{"formula": "SnAu6Mn", "sg": "P4/mmm", "xc": "r²SCAN", "⟨V_Bader⟩(Mn) [Å³]": 11.1, "⟨V_Bader⟩(Au) [Å³]": 19.3, "⟨V_Bader⟩(Sn) [Å³]": 17.7}
{"formula": "Al3CuNi2", "sg": "P4/mmm", "xc": "r²SCAN", "⟨V_Bader⟩(Ni) [Å³]": 18.1, "⟨V_Bader⟩(Cu) [Å³]": 17.3, "⟨V_Bader⟩(Al) [Å³]": 6.3}
{"formula": "VCuNa2F7", "sg": "Pnma", "xc": "r2SCAN+U", "⟨V_Bader⟩(Na) [Å³]": 8.8, "⟨V_Bader⟩(Cu) [Å³]": 8.8, "⟨V_Bader⟩(V) [Å³]": 7.9, "⟨V_Bader⟩(F) [Å³]": 14.7}
{"formula": "PtMg7Ge2", "sg": "P3m1", "xc": "r²SCAN", "⟨V_Bader⟩(Mg) [Å³]": 7.3, "⟨V_Bader⟩(Pt) [Å³]": 53.6, "⟨V_Bader⟩(Ge) [Å³]": 49.0}